crystal	theory	remark	result
P-4m2 CdZnTe2(100) [zincblende (110)] on P21/m ZrSe3(001)	r2SCAN+rVV10 with HSE06 band edges	-	VBO (CdZnTe2 relative to ZrSe3) 0.558 eV; CBO (CdZnTe2 relative to ZrSe3) 1.14 eV
Bi2MoO6(100) (Pca21)/Si(100) (Fd-3m) heterointerface	r2SCAN+rVV10 with HSE06 band edges	-	VBO (Bi2MoO6 relative to Si) -2.01 eV; CBO (Bi2MoO6 relative to Si) -0.08 eV
Y3TaO7(110) (C2221)/V2O5(001) (P21/m) heterointerface	r2SCAN+rVV10 with HSE06 band edges	-	VBO (Y3TaO7 relative to V2O5) 1.66 eV; CBO (Y3TaO7 relative to V2O5) 3.89 eV
Ga2AsP(100) (P-4m2) [zincblende (110)]/CeO2(110) (Fm-3m) heterointerface	r2SCAN+rVV10 with HSE06 band edges	-	VBO (Ga2AsP relative to CeO2) 2.61 eV; CBO (Ga2AsP relative to CeO2) 0.89 eV
CaZn2P2(0001) (P-3m1)/MoTe2(0001) (P63/mmc) heterointerface	r2SCAN+rVV10 with HSE06 band edges	-	VBO (CaZn2P2 relative to MoTe2) 0.53 eV; CBO (CaZn2P2 relative to MoTe2) 0.82 eV
InSe(0001) (P-6m2)/PdSe(100) (P42/mbc) heterointerface	r2SCAN+rVV10 with HSE06 band edges	-	VBO (InSe relative to PdSe) -0.0215 eV; CBO (InSe relative to PdSe) 0.172 eV
GdVO4(100) (I41/amd)/YPO4(100) (I41/amd) heterointerface	r2SCAN+rVV10 with HSE06 band edges	4f levels left out	VBO (GdVO4 relative to YPO4) -0.08 eV; CBO (GdVO4 relative to YPO4) -3.49 eV
HfO2(111) (Fm-3m)/Ca5P3O12F(0001) (P63/m) heterointerface	r2SCAN+rVV10 with HSE06 band edges	-	VBO (HfO2 relative to Ca5P3O12F) 0.762 eV; CBO (HfO2 relative to Ca5P3O12F) -1.35 eV
Pnnm RuSb2(101) on I4/mmm CaO2(001)	r2SCAN+rVV10 with HSE06 band edges	-	VBO (RuSb2 relative to CaO2) 1.70 eV; CBO (RuSb2 relative to CaO2) -2.88 eV
Gd3BiO3(20-1) (C2/m)/BaTe2(101) (I4/mcm) heterointerface	r2SCAN+rVV10 with HSE06 band edges	4f levels left out	VBO (Gd3BiO3 relative to BaTe2) 0.574 eV; CBO (Gd3BiO3 relative to BaTe2) 0.116 eV
F-43m AlP(111)A on F-43m AlAs(111)B, fit 4	r2SCAN+rVV10 with HSE06 band edges	not checked against measurements	VBO (AlP relative to AlAs) -0.72 eV; CBO (AlP relative to AlAs) -0.44 eV
CuRhO2(01-12) (R-3m)/CuAlO2(01-12) (R-3m) heterointerface	r2SCAN+rVV10 with HSE06 band edges	-	VBO (CuRhO2 relative to CuAlO2) 0.227 eV; CBO (CuRhO2 relative to CuAlO2) -0.979 eV
AgAlTe2(110) (I-42d)/ZrO2(110) (Pca21) heterointerface	r2SCAN+rVV10 with HSE06 band edges	-	VBO (AgAlTe2 relative to ZrO2) 3.25 eV; CBO (AgAlTe2 relative to ZrO2) -0.29 eV
GeS(001) (Pnma)/CdTe(110) (F-43m) heterointerface	r2SCAN+rVV10 with HSE06 band edges	-	VBO (GeS relative to CdTe) 0.37 eV; CBO (GeS relative to CdTe) 0.76 eV
Amm2 BaTiO3(010) on Pnma ThS2(011)	r2SCAN+rVV10 with HSE06 band edges	-	VBO (BaTiO3 relative to ThS2) -2.17 eV; CBO (BaTiO3 relative to ThS2) -0.31 eV
TeO2(101) (P41212)/Zn2SiO4(21-31) (R-3) heterointerface	r2SCAN+rVV10 with HSE06 band edges	-	VBO (TeO2 relative to Zn2SiO4) 0.48 eV; CBO (TeO2 relative to Zn2SiO4) -0.24 eV
AlInP2(100) (P-4m2) [zincblende (110)]/SnO2(110) (P42/mnm) heterointerface, lattice match 3	r2SCAN+rVV10 with HSE06 band edges	-	VBO (AlInP2 relative to SnO2) 2.44 eV; CBO (AlInP2 relative to SnO2) 1.77 eV
NbRuSb(100) (F-43m)/OsAs2(101) (Pnnm) heterointerface	r2SCAN+rVV10 with HSE06 band edges	-	VBO (NbRuSb relative to OsAs2) -0.24 eV; CBO (NbRuSb relative to OsAs2) -0.50 eV
R-3c Ga2O3(10-11) on P63mc MgTe(10-10)	r2SCAN+rVV10 with HSE06 band edges	-	VBO (Ga2O3 relative to MgTe) -3.47 eV; CBO (Ga2O3 relative to MgTe) -1.95 eV
ScN(100) (Fm-3m)/ZrO2(001) (P42/nmc) heterointerface	r2SCAN+rVV10 with HSE06 band edges	-	VBO (ScN relative to ZrO2) 3.01 eV; CBO (ScN relative to ZrO2) -1.75 eV
Fm-3m LuN(100) on P42/nmc HfO2(001)	r2SCAN+rVV10 with HSE06 band edges	-	VBO (LuN relative to HfO2) 3.20 eV; CBO (LuN relative to HfO2) -2.04 eV
Pnma LaAsTe(101) on F-43m SiC(100)	r2SCAN+rVV10 with HSE06 band edges	-	VBO (LaAsTe relative to SiC) 1.56 eV; CBO (LaAsTe relative to SiC) -0.213 eV
R-3c Cr2O3(01-12) on R-3c Al2O3(01-12), fit 2	r2SCAN+rVV10 with HSE06 band edges	-	VBO (Cr2O3 relative to Al2O3) 1.16 eV; CBO (Cr2O3 relative to Al2O3) -2.50 eV
SrY2O4(101) (Pnma)/Zn3Mo2O9(001) (P21/m) heterointerface	r2SCAN+rVV10 with HSE06 band edges	-	VBO (SrY2O4 relative to Zn3Mo2O9) -0.15 eV; CBO (SrY2O4 relative to Zn3Mo2O9) 0.75 eV